When C15H9BrCl2O in No. 2 is calculated with r²SCAN+rVV10, the bulk over shear modulus is 2.66, the longitudinal sound speed is 3.30 km/s, the transverse sound speed is 1.65 km/s, the mean sound speed is 1.85 km/s, the Debye temperature is 246 K and the minimum lattice thermal conductivity is 0.73 W/(m K).
We ran r2SCAN on the (11-20) surface of Tm3Rh4Cd in No. 166 and found that its work function is 3.88 eV.
When Pt5Ni6 in No. 1 is calculated with HSEsol, the density of states within about 0.4 eV of the Fermi level is 0.324 states/eV per atom, the spin polarisation near the Fermi level is -31.38 % and the largest spin moment on one atom is 1.211 μB.
When ordered LaMg0.5Zn2.5 in No. 63 is calculated with r2SCAN, the wavelength (dip in reflectance) is 650 nm and the reflectance (dip in reflectance) is 56 %.
When zinc blende Ge0.5Si0.5 is calculated with HSE06+D3, the calculated least direct gap is 2.86 eV, the density is 4.03 g/cm³ and the energy above competing phases is 16 meV/atom.
When BaPdAsO6 in No. 149 is calculated with r2SCAN, the sunlight absorbed by an opaque piece is 82 %, the daylight through a 10 nm film is 87 %, the width of hyperbolic range is 0.00 eV and the mean interband ε2 from 800 to 2500 nm is 3.8.
When BaCu2O2 in No. 141 (applied [100]–[001] shear of +3%) is calculated with r2SCAN, the lowest optical phonon at the zone centre (negative if imaginary) is 49.86 cm⁻¹.
We ran HLE17 on zinc(II) selenide (ZnSe) in No. 136 ((100) biaxial strain, ε_∥ = +1.5%, ε_⊥ = 0) and found that its calculated band gap is 2.11 eV. Experiment gives unstrained ZnSe (F-43m) a band gap of 2.67 eV (300 K, direct).
When Mg6Rh2Pd in P-3m1 is calculated with r2SCAN, the wavelength (dip in reflectance) is 520 nm and the reflectance (dip in reflectance) is 48 %.
When Ca2Pd4ZnGe3 in No. 115 is calculated with r2SCAN, the quadrupole coupling size (Zn) is 5.48 MHz and the highest NQR line (Zn) is 1.64 MHz.
We ran DD-r²SCANH with spin-orbit coupling on Ba3Hf2O7 in No. 139 and found that its calculated band gap is 6.14 eV.
When ordered Sc0.5Al0.5N in No. 115 (ε_biax = -1% in the (110) plane) is calculated with r2SCAN, the energy relative to the unstrained cell is 1.468 meV/atom and the mean in-plane stress, positive in tension is -1.849 GPa.
When Fe14CoGe in Cmmm is calculated with r2SCAN, the shear modulus is 74.8 GPa, the Young's modulus is 196 GPa, the Poisson ratio is 0.31, the density is 8.04 g/cm³, the hydrostatic bulk modulus is 174 GPa and the universal anisotropy index is 1.5.
We ran r²SCAN+rVV10 with HSE06 band edges on Cmce Ga(111) on P63/mmc WS2(0001) (remark: this method failed a lab check: a barrier's change between two metals on one substrate) and found that its electron barrier is 0.42 eV and its hole barrier is 1.08 eV.
When RaCo2(PO4)2 in No. 148 is calculated with HSE06, the sizes of the largest moments within atomic spheres (Co) is 2.64 μB.
When V5W3Pd4 in I4mm (I4mm order with 67% unlike pairs) is calculated with AM05 (remark: doubtful: it includes the strain energy of another functional's geometry), the energy relative to the I4mm order with 50% unlike pairs is -38.28 meV/atom.